First-principles data

We ran r2SCAN+rVV10 with HSE06 band edges on monolayer MoSi2N4 on Ru(10-11) (remark: this method failed a lab check: a barrier's change between two contacts, against spectra) and found that its Ec − EF at the interface is 0.0800 eV and its EF − Ev at the interface is 2.30 eV.
We ran r2SCAN on TiNi2Cu (No. 59) and found that its elongation of the crystal's equilibrium form is 1.06, its Wulff shape flatness is 1.01, its average surface energy of the equilibrium crystal shape is 2.287 J/m2, its formation energy E_f of 5 nm NPs is -0.114 eV atom⁻¹ and its particle sphericity from the Wulff construction is 0.96.
We ran PET-OMat-S (machine-learned potential) on PdNi2Ge4 (R-3m) (+3% biaxial strain in the (0001) plane) (remark: without LO-TO splitting) and found that its highest phonon wavenumber at q = 0 (without LO–TO splitting) is 248 cm-1.
We ran r2SCAN on K3BAs2 (No. 15) and found that its E_form is -0.5 eV atom⁻¹.
When negative charge carriers (e⁻) in C16H24AgKN4O12 (No. 87) is calculated with r2SCAN with spin–orbit coupling (remark: The electrons are so heavy that they may hop rather than move in bands, which the calculation assumes), the absolute Seebeck coefficient S(T = 300 K) at doping level N = 1e+18 cm⁻³ is -707 μV/K, the absolute Seebeck coefficient S(T = 300 K) at doping level N = 1e+19 cm⁻³ is -508 μV/K, the absolute Seebeck coefficient S(T = 300 K) at doping level N = 1e+20 cm⁻³ is -307 μV/K and the absolute Seebeck coefficient S(T = 300 K) at doping level N = 1e+21 cm⁻³ is -85 μV/K.
When the Sr 3d XPS peak of perovskite SrVO3 (reference: strontium, in space group 225) is calculated with r2SCAN, the electron binding energy with the Fermi level taken as zero is 132.79 eV, the ΔBE is -1.41 eV, the initial-state contribution to the core-level shift is -2.55 eV and the screening contribution to the core-level shift is 1.15 eV.
We ran LDA on PbCdSnTe3 (No. 156) (+3.6% (0001) biaxial strain) and found that its DOS near EF (about ±0.2 eV) is 0.047 states/eV per atom.
When the 193Ir Mössbauer spectrum of Mg3NiIr2 (Cmmm) is calculated with r2SCAN, the Ir Mössbauer shift δ (w.r.t. Ir metal) is -0.14 mm/s.
We ran PBEsol on AlSn (P-6m2) and found that its DOS near EF (about ±0.2 eV) is 0.535 states/eV per atom.
When AgZn3InS5 (P1) (at 2 GPa) is calculated with PBEsol (remark: doubtful), the static dielectric constant κ is 9.
When C11H20N2O3 (No. 1) is calculated with rMS-RPBEl, the theoretical band-gap energy is 5.2 eV.
We ran r2SCAN on BaPtGe3 (No. 107) and found that its modulus of rigidity (G) is 46 GPa and its Young's modulus is 116 GPa.
When CdGaSbTe (No. 160) (+0.75% (0001) biaxial strain) is calculated with LDA (remark: without LO-TO splitting), the highest phonon wavenumber at q = 0 (without LO–TO splitting) is 206 cm-1.
We ran r2SCAN+U+rVV10 on AgMn2I6 (No. 162) and found that its magnitude of the spin contribution to the manganese magnetic moment in the presence of SOC is 4.53 μ_B and its net spin moment μS from a spin-orbit calculation is 9.19 μB per formula unit.
When NiPdCu2 (P4/mmm) is calculated with r2SCAN, the Ni–Cu nearest-neighbor distance is 2.43 angstrom and the Pd–Cu nearest-neighbor distance is 2.58 angstrom.
We ran r2SCAN on LaTi2Rh2 (No. 139) and found that its K0 is 117 GPa.
We ran r2SCAN on Ta2W (C2/m) and found that its DOS at EF with SOC is 0.92 per eV per atom and its cohesive energy with SOC is 7.60 eV atom⁻¹.
We ran r2SCAN on Nd3NiGa10 (No. 47) and found that its modulus of rigidity (G) is 58.6 GPa, its Young's modulus is 143 GPa, its Poisson ratio (ν) is 0.22, its mass per unit volume is 7.21 g/cm3, its K is 84.6 GPa and its A^U is 0.08.
We ran r2SCAN on Cu3AuS2 (R32) (+4.5% uniaxial strain along [0001]) and found that its unit-cell parameter a is 6.867 angstrom, its unit-cell edge length c is 8.531 angstrom, its mass per unit volume is 6.459 g/cm3, its average nearest-neighbor distance ⟨dNN⟩ is 2.183 angstrom, its distance from sulfur to the closest atom in its first coordination shell is 2.156 angstrom and its longest S–neighbour distance in the first coordination sphere is 2.316 angstrom.
When CrO2Cl2 (No. 4) is calculated with HSE06+D3, the distance from oxygen to the closest atom in its first coordination shell is 1.550 angstrom and the longest O–neighbour distance in the first coordination sphere is 1.551 angstrom.
When In2GeSe (No. 122) is calculated with HSE06 with spin–orbit coupling, the intrinsic σ/τ along the a axis at 300 K is 0.00033 ×10¹⁸ per Ω m s, the intrinsic σ/τ along the a axis at 600 K is 0.068 ×10¹⁸ per Ω m s, the intrinsic σ/τ along the a axis at 900 K is 0.47 ×10¹⁸ per Ω m s, the undoped electrical conductivity over relaxation time along the c axis at 300 K is 0.00033 ×10¹⁸ per Ω m s, the undoped electrical conductivity over relaxation time along the c axis at 600 K is 0.067 ×10¹⁸ per Ω m s and the undoped electrical conductivity over relaxation time along the c axis at 900 K is 0.46 ×10¹⁸ per Ω m s.
We ran r2SCAN+U on KNa2UBr6 (No. 146) and found that its total magnetic moment per atom is 0.3 μB/atom.
We ran r2SCAN with spin–orbit coupling on negative charge carriers (e⁻) in SrZrV2O8 (No. 12) and found that its max. power factor/τ (T = 300 K) is 6.1 ×10¹⁰ W/(m K² s), its max. power factor/τ (T = 600 K) is 13 ×10¹⁰ W/(m K² s) and its max. power factor/τ (T = 900 K) is 18 ×10¹⁰ W/(m K² s).
We ran SevenNet-l3i5 (machine-learned potential) on Ba2CuO2F2 (No. 139) (+3.6% [110]/[001] shear strain) and found that its lowest zone-center optical phonon frequency (negative if imaginary) is 81.50 cm-1.
We ran r2SCAN+U on TlSr2Cu2AmO7 (No. 25) and found that its magnitude of the spin contribution to the copper magnetic moment in the presence of SOC is 0.54 μ_B and its magnitude of the spin contribution to the americium magnetic moment in the presence of SOC is 5.21 μ_B.
When MnTi2Te6 (No. 12) is calculated with r2SCAN with spin–orbit coupling, the magnetocrystalline anisotropy energy per unit volume is 0.33 MJ/m³, the anisotropy energy E_ani is 0.51 meV per magnetic atom and the μ₀M_spin is 0.16 T.
When HfSnO4 (No. 119) is calculated with r2SCAN, the max. polar LO freq. is 763 cm-1.
When Sr3MgIrO6 (No. 167) (600 K) is calculated with r2SCAN, the a-axis lattice thermal conductivity of a single 100 nm grain is 1.6 W/(m·K), the b-axis κph within one 100 nm crystallite is 1.6 W/(m·K) and the lattice thermal conductivity κL of an individual 100 nm crystallite along the c axis is 2.5 W/(m·K).
When TiV2Co (No. 71) is calculated with r2SCAN, the Vzz at the Ti nucleus is -1.09 ×10²¹ V/m², the ηQ(Ti) is 0.45, the Ti quadrupolar coupling constant CQ (absolute value) is 6.49 MHz, the frequency of the uppermost Ti NQR line is 1.36 MHz, the Vzz at the V nucleus is -1.94 ×10²¹ V/m² and the ηQ(V) is 0.85.
We ran HSE06 on RuPtGaAl (F-43m) and found that its DOS near EF (about ±0.2 eV) is 0.240 states/eV per atom, its mean Fermi velocity ⟨vF⟩ is 5.395 10⁵ m/s, its G_Hill is 89.49 GPa, its VRH Young's modulus is 236.8 GPa, its single-crystal elastic constant C11 is 316.7 GPa and its single-crystal elastic constant C12 is 176.2 GPa.
When SrCuSb (No. 194) is calculated with r2SCAN+rVV10, the Cu–Sb nearest-neighbor distance is 2.59 angstrom and the Sr–Cu nearest-neighbor distance is 3.40 angstrom.
We ran rVV10 on AlPSnS (P3m1) and found that its lowest zone-center optical phonon frequency (negative if imaginary) is 69.70 cm-1.